Computed values

Formula	Symmetry	Case	Functional	Remark	Result
zinc-blende cadmium telluride	No. 216	V_Cd-Na_Cd complex	DFT-HSE06	shallow levels aren't counted	most positive stable net charge 0 e; lowest stable charge state -3 e
4H-silicon carbide	-	C_i defect	DFT-HSE06	shallow levels aren't counted	most positive stable net charge 2 e; lowest stable charge state -2 e
HfZrO4	Pc	La on Zr's site next to Sc on Hf's site, an ordered alloy	DFT-HSE06	the host may rearrange around La_Zr–Sc_Hf(+2); shallow levels aren't counted	most positive stable net charge 2 e
ferroelectric orthorhombic hafnia	-	Sr_Hf-Sr_Hf complex	DFT-HSE06	the host may rearrange around Sr_Hf–Sr_Hf(+2); shallow levels aren't counted	most positive stable net charge 2 e